cadmium phosphide (CdP₂) (Pna2₁) by HSE06 with spin-orbit coupling where it matters, at 300 K -> HSE06 hole DOS mass 1.05 m₀